r2SCAN+rVV10 gives Mn2CoAl2B2 in Cmmm (remark: other calculations of this phase find no net moment) a magnetic moment per formula unit of 1.14 μB.
DFT-LDA gives CsTiSSe in Pmm2 (remark: another spin order may be lower) a magnetic moment per formula unit of 0.88 μB.